r2SCAN run on ScNb2Fe9 in R-3m finished: computed band gap Eg = 0.00 eV
r2SCAN run on Ba2LaAu in P4mm finished: ε2 at 0.5 eV excluding the intraband (Drude) term = 34, ε2 at 0.75 eV excluding the intraband (Drude) term = 37, ε2 at 1 eV excluding the intraband (Drude) term = 36, ε2 at 1.25 eV excluding the intraband (Drude) term = 25, ε2 at 1.5 eV excluding the intraband (Drude) term = 19, ε2 at 2 eV excluding the intraband (Drude) term = 12
PBEsol run on tavorite LiFeSO4F, Nb_S defect, 1 in 4 (remark: doubtful) finished: total magnetic moment per cell = 0.104 μ_B, maximum atom-resolved spin moment = 3.557 μ_B
HSE06 run on FeIr2Cd3 in P4/mmm, on the lattice of FeIr2Al3 finished: lowest optical phonon frequency at Γ (imaginary shown as negative) = 121.3 1/cm
r2SCAN+rVV10 run on TlAgO2 in P63/mmc finished: bulk modulus = 110 GPa
DD-RSH-CAM run on La3CuGeS7 in P63, Fe on Cu's site (remark: further charges may be stable) finished: (+/2+) level relative to the valence band maximum = 0.52 eV, (+/2+) level's depth below the conduction band minimum = 2.53 eV
r2SCAN run on LaNi12B6 in Cmc21 finished: DOS(EF) = 0.43 per eV per atom
r2SCAN+U+rVV10 run on Mn2Br3F in C2/m finished: distance to the convex hull = 47 meV per atom, mass density = 3.90 g/cc
PBEsol+DMFT run on manganese telluride in Cmc21, +0.8% uniaxial strain along [100] finished: max. long-lived d moment (PM state) = 4.756 μ_B, largest unscreened (instantaneous) d-shell local moment = 4.781 μ_B
r2SCAN run on Sr4MgRu3O12 in Im-3m finished: absolute value of eQV_zz/h at the magnesium nucleus = 1.98 MHz, highest Mg NQR frequency = 0.595 MHz, principal component of the electric field gradient at the ruthenium site = -15.1 ×10²¹ V/m², asymmetry parameter of the electric field gradient at Ru = 0.57, absolute value of eQV_zz/h at the ruthenium nucleus = 168 MHz, highest Ru NQR frequency = 47.8 MHz
r2SCAN+rVV10 run on InAsSe3 in Pmn21, orbitals: As In Se finished: computed minimum vertical gap of the isolated monolayer minus its band gap = 0.00 eV, depth of the highest occupied state below the vacuum level in an isolated layer = 5.06 eV, work function difference ΔΦ between the two faces of a free-standing layer = 0.00 eV, computed bandgap difference ΔEg (isolated layer minus bulk crystal) = 0.24 eV, net sheet magnetisation of a free-standing layer = 0 μB per nm²
r2SCAN run on Ti3FeRh4 in C2/m finished: DOS(EF) = 0.63 per eV per atom